First-principles data

YAg6Zn6 in Immm
functional: DFT (r2SCAN)
second-order elastic constant C11: 154 GPa
second-order elastic constant C12: 74.1 GPa
second-order elastic constant C13: 66.3 GPa
second-order elastic constant C22: 156 GPa
second-order elastic constant C23: 66.4 GPa
second-order elastic constant C33: 175 GPa